DFT results

Task: estimate the GGA-PBEsol result for the (010) surface of Ag2HgGeSeTe3 (Cm) (8.9 Å film).
Answer: γ_surf 0.32 J m-2

Q: What does r²SCAN give for Ca₄Au₃Al (No. 25)?
A: The L* is 80, the CIELAB a* (+ red, − green) is 5, the b* coordinate in CIELAB colour space is 13 and the chroma C* is 14.

Task: estimate the r2SCAN+D3(BJ) result for CdSbCl (No. 11) (remark: doubtful: it relaxed to a cell whose proportions differ from the given one's by over 8%).
Answer: directionally averaged hole effective mass (harmonic mean) 0.390 mₑ, isotropic shear modulus μ (Hill approximation) 14.23 GPa, Young's modulus (Voigt–Reuss–Hill average) 37.04 GPa and Poisson's ratio (Voigt–Reuss–Hill average) 0.302

Task: estimate the r2SCAN with the coupling to phonons result for MgTi₄N₅ (No. 87) (spin-orbit: if heavy).
Answer: Sommerfeld coefficient γ (r2SCAN, SOC-corrected where applicable) 8.81 mJ/(mol K²)

Task: estimate the r2SCAN+rVV10 result for Ac₆US₁₂ (No. 148).
Answer: mean atomic volume 29.7 Å³/atom

Q: What does r²SCAN give for NaGdO₂ (No. 141) (for T = 600 K)?
A: The a-axis κph within one 100 nm crystallite is 2.0 W/m·K, the lattice thermal conductivity along the b axis within a single 100 nm grain is 2.0 W/m·K and the single-grain lattice thermal conductivity κl (c axis, 100 nm grain) is 1.9 W/m·K.

Task: estimate the r²SCAN result for barium hexatitanate (No. 2).
Answer: specific heat capacity at 300 K 0.599 J/(g K)

Q: What does CHGNet 0.3.0 (machine-learned potential) give for europium(II) iodide (No. 62)?
A: The bulk modulus B is 14 GPa.

Q: What does r2SCAN+rVV10 give for the (210) surface of CaMgAg2Bi2 (P21/m)?
A: The surface ionization potential (IP) is 4.31 eV.

Task: estimate the r2SCAN+rVV10 result for Sn2AsSe (I41/amd).
Answer: ρλ along the worst axis 37.9 ×10⁻¹⁶ Ω m²

Q: What does diffusion Monte Carlo on cohesion (with LDA's fixed nodes) give for chalcopyrite copper aluminum disulfide (No. 122)?
A: The DMC cohesive energy is 4.06 eV atom⁻¹.

Task: estimate the GGA-PBEsol result for Zr₂Ag₃ (No. 129).
Answer: lowest zone-centre optic mode frequency (negative when imaginary) 56.40 1/cm

Q: What does r²SCAN give for Ca₂Ni₃PdGe₄ (No. 115)?
A: The shear modulus is 39.3 GPa, the Young modulus is 105 GPa, the Poisson's ratio σ is 0.33, the volumetric mass density is 6.51 g/cc, the bulk modulus under hydrostatic loading is 103 GPa and the universal anisotropy is 0.92.

Q: What does r²SCAN give for Nb₅Pb₃ (No. 65)?
A: The mean atomic volume is 20.3 Å³/atom.

Q: What does r²SCAN give for YIr2Zn3 (P6/mmm)?
A: The formation energy is -0.57 eV atom⁻¹.

Task: estimate the r2SCAN+rVV10 result for K₃Ag₂Cl₆ (No. 139).
Answer: main component Vzz of the EFG tensor at Ag -5.72 ×10²¹ V/m² and asymmetry parameter of the electric field gradient at Ag 0.00